Simulation summary

compound	symmetry	method	cell volume V (8 atoms) [Å³]
CaYPt$_4$Zn$_2$	P$\bar{6}$m2, #187	PET-OMat-S (machine-learned potential)	154.3